Computed values

- In$_2$Ga$_2$PSbAsN (Pm, #6): GGA-PBEsol unit cell volume 179.4 Å³, number of formula units Z 1, volume per atom 22.42 Å³
- Sc$_2$MnNi$_{20}$C$_6$ (Fm-3m, #225): GGA-PBE unit cell volume (Z = 4) 1148 Å³, volume per atom 9.900 Å³
- Mg$_2$CoSn (P6$_3$/mmc, #194): SevenNet-l3i5 (machine-learned potential) unit cell volume (8 atoms) 143.4 Å³
- CrPd$_3$As$_2$ (Ibam, #72): GGA-PBEsol unit cell volume (24 atoms) 363.4 Å³